Calculated properties

Formula, Symmetry, Functional, Result
BiTlMg, Cmcm, r2SCAN+rVV10, volume of the unit cell (12 atoms) 347.8 Å³; volume per atom 28.98 Å³
Hg6PbMgSe8, Pm, PET-OMat-S (machine-learned potential), cell volume 503.1 Å³; number of formula units Z 1; volume per atom 31.44 Å³
PbSr, P4/mmm, PBE, cell volume V 71.77 Å³; number of atoms in the cell 2
Al5Mn2Hf, I4/mmm, r2SCAN, cell volume (16 atoms) 242.7 Å³
HgCd3Te4, Pm, MACE-MPA-0 (machine-learned potential), conventional cell volume 295.0 Å³; number of formula units Z 1; volume per atom 36.87 Å³
AlN, F-43m, PBE, conventional cell volume 85.25 Å³; number of formula units Z 4
Sr6TiO8, Fm-3m, r2SCAN, unit cell volume (60 atoms) 1007 Å³
MnLiF3, Pm-3m, r2SCAN, unit cell volume (Z = 1) 46.85 Å³; volume per atom 9.370 Å³